Simulation summary

ordered Mg0.75Cd0.25Te(110) slab [P-43m], against: water by r²SCAN+rVV10 => surface ionization potential (semilocal DFT) 6.01 eV, surface electron affinity E_ea calculated with a semilocal XC functional 3.47 eV
Sr5Mn5O13 [P4/m] by r²SCAN+U (remark: without LO-TO splitting) => ω_max(Γ) 685 cm-1